Calculated properties

Ta6Bi2P (P-62m, No. 189)
functional: MACE-MPA-0 (machine-learned potential)
unit-cell volume: 163.8 Å³
number of atoms in the cell: 9
volume per atom: 18.20 Å³